crystalline Hf₃Pd/a-Al₂O₃ was studied in r²SCAN (remark: a learned potential made the glass), where its work function of the metal surface exposed by separating the interface equals 3.798 eV and its unrelaxed work of separation equals 3.955 J/m².